Computed values

copper aluminum ditelluride (CuAlTe2) in Pm, monoclinic / r2SCAN and r2SCAN+rVV10 / static k value 10.3
CuN2F2 in C2/m, monoclinic / r2SCAN+rVV10 and HSE06 / static k value 3.4
scandium(III) selenide (Sc2Se3) in R-3, rhombohedral / DFT-r2SCAN / static k value 20.5
PbBAsO5 in P31, trigonal / DFT-r2SCAN / static k value 17.6